tetragonal Cu$_4$Sr$_2$Sb$_3$As (P$\bar{4}$m2)
functional: r²SCAN
shortest Cu–Sb bond length: 2.58 angstrom
shortest Cu–As bond length: 2.60 angstrom
shortest Sr–Sb bond length: 3.41 angstrom

cubic TiFeLaBaO$_6$ (F$\bar{4}$3m)
functional: r2SCAN+U
shortest Ti–O bond length: 1.96 angstrom
shortest Fe–O bond length: 2.01 angstrom
shortest Ba–O bond length: 2.80 angstrom
shortest La–O bond length: 2.80 angstrom

trigonal U$_2$SrS$_6$ (P$\bar{3}$1m)
functional: r2SCAN+rVV10
shortest U–S bond length: 2.61 angstrom
shortest Sr–S bond length: 3.02 angstrom

triclinic WRb$_2$ClF$_6$ (P1)
functional: r2SCAN+U
shortest W–F bond length: 1.89 angstrom
shortest Rb–F bond length: 2.90 angstrom
shortest Rb–Cl bond length: 3.15 angstrom

monoclinic Y$_4$CPS$_2$ (P2/m)
functional: r²SCAN
shortest Y–C bond length: 2.56 angstrom
shortest Y–P bond length: 2.72 angstrom
shortest Y–S bond length: 2.77 angstrom

monoclinic WHg$_2$O$_4$ (C2/c)
functional: r²SCAN
shortest W–O bond length: 1.76 angstrom
shortest Hg–O bond length: 2.18 angstrom

Nb2V4Co3N3 (C2/c)
functional: r²SCAN
shortest V–N bond length: 1.94 angstrom
shortest Nb–N bond length: 2.25 angstrom
Co–Co nearest-neighbor distance: 2.49 angstrom

tetragonal In$_4$Pd$_{15}$V (P4/mmm)
functional: r²SCAN
Pd–Pd nearest-neighbor distance: 2.71 angstrom
shortest V–Pd bond length: 2.71 angstrom
shortest Pd–In bond length: 2.80 angstrom

rhombohedral Pd$_3$Cu$_3$Se$_8$ (R$\bar{3}$m)
functional: r²SCAN
shortest Cu–Se bond length: 2.38 angstrom
shortest Pd–Se bond length: 2.52 angstrom

orthorhombic ZnCd$_2$S$_3$ (Imm2)
functional: r²SCAN
shortest Zn–S bond length: 2.33 angstrom
shortest Cd–S bond length: 2.53 angstrom

monoclinic PIO$_4$ (C2/c)
functional: r²SCAN
shortest P–O bond length: 1.54 angstrom
shortest I–O bond length: 2.13 angstrom

trigonal Fe$_2$MnBa$_3$O$_8$ (P$\bar{3}$m1)
functional: r2SCAN+U
shortest Fe–O bond length: 1.77 angstrom
shortest Mn–O bond length: 1.96 angstrom
shortest Ba–O bond length: 2.47 angstrom

AsNaP₂Zn₄ (R3̄m)
functional: r²SCAN
shortest Zn–P bond length: 2.35 angstrom
shortest Zn–As bond length: 2.58 angstrom
shortest Na–P bond length: 3.04 angstrom

tetragonal InYLa$_2$ (P4/mmm)
functional: r²SCAN
La–La nearest-neighbor distance: 3.46 angstrom
shortest Y–In bond length: 3.46 angstrom

orthorhombic Bi$_3$Pd$_3$Sr$_2$ (Immm)
functional: r2SCAN+rVV10
shortest Pd–Bi bond length: 2.62 angstrom
shortest Sr–Pd bond length: 3.46 angstrom
shortest Sr–Bi bond length: 3.47 angstrom

Ta5W4Cr (P4/mmm)
functional: r²SCAN
shortest Ta–Cr bond length: 2.73 angstrom
shortest Ta–W bond length: 2.78 angstrom

monoclinic Pd$_2$TaTe$_3$ (P2$_1$/m)
functional: r2SCAN+rVV10
shortest Pd–Te bond length: 2.64 angstrom
shortest Ta–Te bond length: 2.75 angstrom

orthorhombic Zn$_4$AuPdLa$_2$ (Amm2)
functional: r²SCAN
Zn–Zn nearest-neighbor distance: 2.58 angstrom
shortest Pd–Zn bond length: 2.73 angstrom
shortest Au–Zn bond length: 2.76 angstrom
shortest La–Pd bond length: 2.87 angstrom
shortest La–Au bond length: 2.95 angstrom

monoclinic Li$_2$GeSe$_3$ (Cc)
functional: r²SCAN
shortest Ge–Se bond length: 2.30 angstrom
shortest Li–Se bond length: 2.48 angstrom

triclinic RuCoCsF$_6$ (P$\bar{1}$)
functional: r2SCAN+U
shortest Ru–F bond length: 1.97 angstrom
shortest Co–F bond length: 1.99 angstrom
shortest Cs–F bond length: 3.14 angstrom

BaTiO3 (C2221)
functional: r²SCAN
shortest Ti–O bond length: 1.86 angstrom
shortest Ba–O bond length: 2.80 angstrom

tetragonal In$_2$CdSe$_4$ (I$\bar{4}$2m)
functional: r2SCAN+rVV10
shortest In–Se bond length: 2.60 angstrom
shortest Cd–Se bond length: 2.65 angstrom

Bi2AlS4Br (C2/m)
functional: r2SCAN+rVV10
shortest Al–S bond length: 2.39 angstrom
shortest Bi–S bond length: 2.65 angstrom
shortest Bi–Br bond length: 3.18 angstrom

triclinic C$_{20}$H$_{15}$N$_3$O (P$\bar{1}$)
functional: r2SCAN+rVV10
shortest H–N bond length: 1.02 angstrom
shortest C–H bond length: 1.08 angstrom
shortest C–O bond length: 1.23 angstrom
shortest C–N bond length: 1.30 angstrom
C–C nearest-neighbor distance: 1.38 angstrom

γ-Er$_2$Si$_2$O$_7$
functional: r²SCAN
shortest Si–O bond length: 1.62 angstrom
shortest Er–O bond length: 2.22 angstrom

PdPt4Au2 (Cmmm)
functional: r²SCAN
shortest Pd–Pt bond length: 2.76 angstrom
Au–Au nearest-neighbor distance: 2.78 angstrom
Pt–Pt nearest-neighbor distance: 2.78 angstrom

cubic CuRhY$_2$ (Fm$\bar{3}$m)
functional: r²SCAN
shortest Y–Cu bond length: 2.98 angstrom
shortest Y–Rh bond length: 2.98 angstrom

orthorhombic TiNaCsO$_3$ (Cmcm)
functional: r²SCAN
shortest Ti–O bond length: 1.75 angstrom
shortest Na–O bond length: 2.38 angstrom
shortest Cs–O bond length: 2.90 angstrom

Pd4Au3Sn (I4/mmm)
functional: r²SCAN
shortest Pd–Au bond length: 2.79 angstrom
shortest Pd–Sn bond length: 2.79 angstrom

Co(C10H8N2)(C2O4) (C2)
functional: r2SCAN+rVV10
shortest H–C bond length: 1.08 angstrom
shortest C–O bond length: 1.26 angstrom
shortest N–C bond length: 1.34 angstrom
C–C nearest-neighbor distance: 1.38 angstrom
shortest Co–O bond length: 2.07 angstrom

AgS₇SiSm₃ (P6₃)
functional: r²SCAN
shortest Si–S bond length: 2.10 angstrom
shortest Ag–S bond length: 2.43 angstrom
shortest Sm–S bond length: 2.83 angstrom

orthorhombic AgTi$_2$ (Cmcm)
functional: r²SCAN
Ag–Ag nearest-neighbor distance: 2.84 angstrom
Ti–Ti nearest-neighbor distance: 2.84 angstrom